Simulation summary

Calculations on LiGaO2 (space group Pna21) with DFT-r2SCAN yield a Fröhlich αe of 1.43, an electron Fröhlich polaron binding energy E_pol of 120.4 meV, a mp* (large electron polaron) of 0.543 m_e, a Fröhlich coupling constant for holes of 3.18, a Fröhlich polaron binding energy for holes of 276.2 meV and a ⟨ħω_LO⟩ of 83 meV.